Simulation summary

PBEsol predicts that InGa3PSb3 (P3m1) has a unit cell volume of 222.3 Å³, a number of formula units Z of 1 and a volume per atom of 27.79 Å³. r²SCAN gives Sn4Ni2Pt (R-3m, #166) a unit cell volume (hexagonal axes, Z = 3) of 401.3 Å³ and a volume per atom of 19.11 Å³. HSE06+D3 predicts that POBr3 (Pmn21) has a unit cell volume of 348.6 Å³, a number of formula units Z of 2 and a volume per atom of 34.86 Å³. AM05 gives antiperovskite Ca3SnO (Pm-3m) a unit cell volume of 109.6 Å³ and a number of atoms in the cell of 5. SevenNet-l3i5+D3(BJ) (machine-learned potential) predicts that Cd2Ge2P3As (C2) has a volume of the unit cell of 368.5 Å³ and a number of formula units Z of 2. r2SCAN+rVV10 predicts that Be6Cu2Pd (Imma, #74) has a unit cell volume (Z = 4) of 330.8 Å³. PBEsol gives CuAlW (I4mm, #107) a unit-cell volume (Z = 2) of 83.18 Å³. PBEsol gives YLuGe2O7 (C2) a unit cell volume of 301.8 Å³, a number of atoms in the cell of 22 and a volume per atom of 13.72 Å³. HSE06 gives rhombohedral GaF3 a unit cell volume (hexagonal axes) of 294.0 Å³, a number of atoms in the cell of 24 and a volume per atom of 12.25 Å³. GFN1-xTB (tight binding) predicts that Mo3WSSe7 (P3m1, #156) (remark: doubtful: it relaxed to a cell whose proportions differ from the given one's by over 8%) has a cell volume of 233.4 Å³ and a number of formula units Z of 1. rMS-RPBEl predicts that NiIrSi (P4/nmm, #129) has a unit cell volume (6 atoms) of 73.40 Å³. r²SCAN gives CuPdAu7 (P-31m) a volume of the unit cell (18 atoms) of 300.4 Å³.